{"formula": "MnAl2Si", "sg": "P63/mmc", "xc": "r2SCAN-L", "density of states within about 0.2 eV of the Fermi energy [states/eV per atom]": 0.453}
{"formula": "ReB2-type WB2", "sg": "P63/mmc", "xc": "r2SCAN", "EFG tensor eigenvalue Vzz for W [×10²¹ V/m²]": -25.1, "(Vxx − Vyy)/Vzz at the W site": 0.00, "EFG tensor eigenvalue Vzz for B [×10²¹ V/m²]": -0.52, "(Vxx − Vyy)/Vzz at the B site": 0.00, "magnitude of the B quadrupole coupling constant [MHz]": 0.515, "highest nuclear quadrupole resonance frequency of boron [MHz]": 0.258}
{"formula": "melt-quenched amorphous 64.5HfO2-9.3Sc2O3-16.4ZrO2-9.8SiO2 (mol%)", "xc": "r2SCAN+rVV10", "remark": "a learned potential made the glass", "electronic dielectric constant εel": 4.20, "εs": 19.3}
{"formula": "Y2SnI2", "sg": "P-3m1", "xc": "r2SCAN+rVV10 shifted to the HSE06 gap", "calculated absorption edge offset above Eg [eV]": 0.59, "lowest photon energy with direct absorption coefficient α_dir ≥ 10 μm⁻¹ [eV]": 0.91, "α_dir(589 nm) [per μm]": 20, "theoretical maximum power conversion efficiency of a 0.5 μm thick solar cell from direct absorption [%]": 1.9}
{"formula": "Y6IrBi2", "sg": "P-62m", "xc": "r2SCAN+rVV10", "electronic density of states N(EF) with SO coupling [per eV per atom]": 0.54}
{"formula": "2H-silicon carbide", "sg": "P6_3mc", "case": "at 300 kelvin", "xc": "r2SCAN", "κ_lat [W/mK]": 480, "κL (isotopically pure) [W/mK]": 540, "lattice thermal conductivity of a polycrystal with 100 nm grains [W/mK]": 100, "lattice thermal diffusivity [mm²/s]": 220, "CV [MJ/(m³ K)]": 2.15, "mode-heat-capacity-weighted average anharmonic linewidth as a percentage of frequency": 0.13, "measured": "SiC (6H, P63mc): thermal conductivity 4.9 W/(cm K) (293 K, doping 1e17 cm-3)"}
{"formula": "TaNbCo3Ru", "sg": "P2/m", "case": "SL with (m, n) = (1, 1)", "xc": "r2SCAN", "remark": "doubtful", "magnetic moment per atom [μB/atom]": 0.81}
{"formula": "scheelite-type calcium selenate", "xc": "r2SCAN", "remark": "without LO-TO splitting", "highest-frequency Γ mode without LO–TO splitting [cm^-1]": 865}
{"formula": "ScHfGa3", "sg": "Cmcm", "xc": "r2SCAN", "lightness in the CIE L*a*b* color space": 76, "CIE a*": 1, "b* coordinate in CIELAB colour space": 0.00, "chroma C*": 1}
{"formula": "ZrV3C4", "sg": "Pmmm", "xc": "PBEsol", "V/N [A^3/atom]": 9.8}
{"formula": "La6Ag5Sn", "sg": "Immm", "xc": "r2SCAN", "ħω_p [eV]": 2.54, "rms band velocity at the Fermi level [×10⁵ m/s]": 2.68, "interconnect figure of merit ρλ [×10⁻¹⁶ Ω m²]": 23.6, "ωp,min [eV]": 2.38, "ħω_p (max) [eV]": 2.62, "best-axis ρλ [×10⁻¹⁶ Ω m²]": 22.4}
{"formula": "LiMnAu2", "sg": "Fm-3m", "xc": "WC", "V/N [A^3/atom]": 15.4}
{"formula": "zinc sulfide (ZnS)", "sg": "P3m1", "xc": "r2SCAN", "maximum longitudinal piezoelectric coefficient e33* [C/m2]": 0.16, "highest longitudinal piezoelectric charge constant d [pC/N]": 1.6, "highest piezoelectric d constant for shear deformation [pC/N]": 2.7, "magnitude of the hydrostatic piezoelectric coefficient dh [pC/N]": 0.1, "maximum longitudinal piezoelectric voltage coefficient [mV m/N]": 20.9, "highest electromechanical coupling constant K² (thickness mode) [%]": 0.2}
{"formula": "Sr2CuO4", "sg": "I4/mmm", "case": "P = 8 GPa", "xc": "PBEsol+DMFT", "maximum long-time d-shell magnetic moment in the paramagnetic phase [μB]": 0.050, "largest unscreened (instantaneous) d-shell local moment [μB]": 0.935, "quasiparticle mass renormalization": 1.093}
{"formula": "Sc6Sn2O", "sg": "Fm-3m", "case": "(110) surface, ending in half a plane of Sc over Sc2Sn2O", "xc": "r2SCAN", "E_surf [J m⁻²]": 1.16}
{"formula": "Zr2CrN", "sg": "R-3m", "xc": "WC", "magnetic moment per atom [μB/atom]": 0.79}
{"formula": "Sc4As3S", "sg": "Cmmm", "xc": "r2SCAN", "ħω_p [eV]": 3.90, "rms band velocity at the Fermi level [×10⁵ m/s]": 6.99, "interconnect figure of merit ρλ [×10⁻¹⁶ Ω m²]": 22.7, "ωp,min [eV]": 3.87, "ħω_p (max) [eV]": 3.92, "best-axis ρλ [×10⁻¹⁶ Ω m²]": 22.4}
{"formula": "SrCaAg2O4", "sg": "C2/m", "xc": "PBEsol", "V/N [A^3/atom]": 14.2}
{"formula": "In5GaNAs5", "sg": "P1", "case": "neutral Ga-on-In antisite (site 5 of 5), 24-site supercell", "xc": "r2SCANh", "remark": "doubtful: the step to a band edge, which was taken from another method's bands, may not hold here", "calculated largest gap near EF [eV]": 0.201, "calculated occupied-unoccupied gap [eV]": 0.201}
{"formula": "CaV4O10", "sg": "Pmm2", "xc": "r2SCAN", "shortest V–O bond length [Å]": 1.58, "shortest Ca–O bond length [Å]": 2.33}
{"formula": "PbCeV2O8", "sg": "I-4m2", "xc": "r2SCAN", "conduction-band effective mass [m_0]": 31.00}
{"formula": "Fe5Ge3B", "sg": "P6_3/mcm", "xc": "r2SCAN", "maximum local magnetic moment [μB]": 1.80, "magnetization [T]": 0.94, "spin polarization ratio at the Fermi energy (absolute value) [%]": 34, "magnetic energy difference ΔE = E_other − EFM (lowest-energy other order) [meV per magnetic atom]": 5.6}
{"formula": "alpha-bismuth telluride", "case": "conduction-band electrons", "xc": "HSE06 + spin-orbit coupling", "(PF/τ)_max (300 K) [×10¹⁰ W/(m K² s)]": 6.1, "(PF/τ)_max (600 K) [×10¹⁰ W/(m K² s)]": 10, "(PF/τ)_max (900 K) [×10¹⁰ W/(m K² s)]": 25}
{"formula": "P42/mnm MgF2(101) on P63mc BeO(10-10), fit 2", "xc": "r2SCAN+rVV10", "ideal work of separation [J m⁻²]": 1.55, "shortest distance across the interface [Å]": 1.62, "interface dipole barrier [eV]": -0.00733}